Crystal  Symmetry  Theory  Result
Cu2HgS2  C2, #5  r2SCAN  volume of the conventional unit cell (Z = 4) 394.8 Å³; volume per atom 19.74 Å³
NbMnIrNi  Pmmm, #47  PBEsol  unit-cell volume 52.54 Å³; number of atoms in the cell 4; volume per atom 13.13 Å³
Ta3GaB3  Imm2, #44  r2SCAN  unit cell volume 171.3 Å³; number of atoms in the cell 14
Mo3NbN4  Pm-3m  WC  unit cell volume 81.69 Å³; number of formula units Z 1
BaAg3Si  R3m, #160  HSE06  volume of the unit cell (hexagonal axes, Z = 3) 363.3 Å³; volume per atom 24.22 Å³
Ru2PtNi  P4mm, #99  MACE-MPA-0 (machine-learned potential)  conventional cell volume (4 atoms) 54.81 Å³; volume per atom 13.70 Å³
copper diphosphide (CuP2)  P21/c, #14  MS2  cell volume 189.2 Å³; number of atoms in the cell 12; volume per atom 15.77 Å³
SnPbCd2SeTe3  Pm, #6  MS0  unit cell volume (8 atoms) 271.5 Å³
Zr2AuC  P63/mmc, #194  TM  cell volume (Z = 2) 133.8 Å³
zinc oxide (ZnO)  R3m, #160  SevenNet-l3i5 (machine-learned potential)  cell volume V (hexagonal axes) 223.3 Å³; number of formula units Z 9; volume per atom 12.41 Å³
Rb3CrH6  Fm-3m, #225  PBEsol  cell volume V 665.5 Å³; number of atoms in the cell 40
PZT 50/50 (Pb2ZrTiO6)  Amm2, #38  SevenNet-l3i5 (machine-learned potential)  unit cell volume 289.8 Å³; number of atoms in the cell 20; volume per atom 14.49 Å³
Hf3Zr3GaBi2  P-62m  r2SCAN  conventional cell volume 200.6 Å³; number of atoms in the cell 9
Sr3Fe2TeO9  P-3m1, #164  r²SCAN+U  unit cell volume 185.5 Å³; number of atoms in the cell 15
cubic SrTiO3  Pm-3m  rigid-ion Morse (force field)  volume of the conventional unit cell (Z = 1) 60.36 Å³; volume per atom 12.07 Å³
ZrVNi4Ga2  P4/mmm, #123  PBEsol  unit cell volume (Z = 1) 102.4 Å³
cesium iodide (CsI)  Cmcm, #63  PBE  cell volume 442.0 Å³; number of formula units Z 4; volume per atom 55.25 Å³
RbCuSe  P63/mmc, #194  PBE  unit-cell volume 162.2 Å³; number of atoms in the cell 6
LiNdSe2  P-3m1, #164  r²SCAN+rVV10  unit cell volume (4 atoms) 99.96 Å³
MgHgZn2Se4  I-42m, #121  r²SCAN+rVV10  unit cell volume 397.0 Å³; number of atoms in the cell 16; volume per atom 24.81 Å³
CoOBr  Pmmn, #59  r²SCAN+rVV10  unit-cell volume (Z = 2) 92.35 Å³
La2NiRh4P3  P-4m2, #115  r2SCAN  volume of the unit cell 168.3 Å³; number of atoms in the cell 10
BaY2NiO5  Immm, #71  r²SCAN+U+rVV10  conventional cell volume (18 atoms) 244.1 Å³
NaLi2As  P63/mmc, #194  r2SCAN  cell volume V (Z = 2) 155.0 Å³